Simulation summary

r²SCAN predicts that ScCo2Si2 (P4/nmm) has a shear elastic modulus of 66 GPa and an E-modulus of 176 GPa.
r²SCAN gives triclinic MoCr9Tl2S16 (#2) a mean atomic volume of 19 Å³/atom.